Calculated properties

AlO(NO3) (P2_1/c, monoclinic) by r2SCAN+rVV10 => total spin moment 0.00 μB per formula unit